- Ta2Mn3Al intermetallic (#123): GGA-PBEsol volume of the conventional unit cell (Z = 1) 80.82 Å³
- ScSb3SeTe5 (R3m): r2SCAN+D3(BJ) unit cell volume (hexagonal axes, 30 atoms) 927.2 Å³
- Sr4Ni3O9 (strontium nickel oxide) (#44): r2SCAN+U unit-cell volume (Z = 2) 403.8 Å³
- WSbO5 (#1): r2SCAN+rVV10 cell volume V 350.3 Å³, number of formula units Z 4, volume per atom 12.51 Å³